With HSE06+SOC, we obtain for valence-band holes in BaSr2Si3O9 (P-1) a Seebeck coefficient at 300 K (doping 1e+18 per cm³) of 696 μV/K, a Seebeck coefficient at 300 K (doping 1e+19 per cm³) of 498 μV/K, a Seebeck coefficient at 300 K (doping 1e+20 per cm³) of 299 μV/K and a Seebeck coefficient at 300 K (doping 1e+21 per cm³) of 96 μV/K.
Calculations on C12H16N4NiO4S (C2/c) with HSE06 yield a computed band gap of 4.71 eV.
Calculations on Be2HgZn2Se5 (R3m) with SevenNet-l3i5 (machine-learned potential) yield an elastic constant C44 of 19.41 GPa, a Poisson's ratio (Hill average) of 0.320, a longitudinal speed of sound in a polycrystal of 3.910 km/s, a transverse speed of sound in a polycrystal of 2.011 km/s and an elastic Debye temperature of 237.8 K.
With r²SCAN+rVV10 with HSE06 band edges, we obtain for a Zn vacancy in CdZnTe2 (Cm) (2a site at x = 0.49, y = 0, z = 0.49, growth conditions giving the lowest defect formation energy) a formation energy with Fermi level at valence band top (charge +3) of 2.08 eV, a formation energy with Fermi level at valence band top (charge +2) of 1.68 eV, a formation energy with Fermi level at valence band top (charge +1) of 2.49 eV, a formation energy with Fermi level at valence band top (charge 0) of 1.69 eV, a formation energy with Fermi level at valence band top (charge -1) of 1.77 eV and a formation energy with Fermi level at valence band top (charge -2) of 2.39 eV.
Calculations on the neutral P self-interstitial in La2RuPt3P4 (P-4m2) (calculated in a cell of 30 atoms) with r2SCAN yield a largest shift of a host atom of 0.860 Å.
With r2SCAN, we obtain for EuCdB5O10 (P21/c) a highest phonon frequency of 1437 cm-1, a mean phonon frequency of 602 cm-1, a Debye temperature of the mean phonon frequency of 1156 K, a widest phonon gap of 126 cm-1, a zero point energy of 112.0 meV/atom and an isochoric specific heat at 298 K of 0.492 J/(g K).
With r2SCAN, we obtain for YCoGa5 (P4/mmm) a plasma energy of 4.8 eV, a root mean square Fermi speed of 0.75 ×10⁶ m/s, a states of both spins at Fermi level of 0.26 per eV per atom, an electron phonon coupling lambda of 0.29, a transport electron phonon coupling of 0.29 and a phonon energy below which half of the transport coupling lies of 16 meV.
With PBEsol, we obtain for Au3Sn2Sb2 (C2/m) a density of states within about 0.2 eV of the Fermi level of 0.412 states/eV per atom.
With r²SCAN+SOC, we obtain for VPd5Pt6 (Immm) an orbital moments (spins along a, V) of 0.064 μB.
Calculations on TlAg2GaF6 (R-3) with r2SCAN yield a mean Bader basin volume (Tl) of 27.0 Å³, a mean Bader basin volume (Ag) of 20.6 Å³, a mean Bader basin volume (Ga) of 6.4 Å³ and a mean Bader basin volume (F) of 13.3 Å³.
With r²SCAN+rVV10 with HSE06 band edges, we obtain for In2Se3-oct on GaSe (remark: this method failed a lab check: barrier for holes) a hole barrier from the lower sheet into the upper of 0.440 eV.
With r²SCAN+rVV10, we obtain for CsAgScCl5 (C2/c) an energy above hull of 58 meV/atom, a cohesive energy of 3.85 eV/atom and a density of 3.35 g/cm³.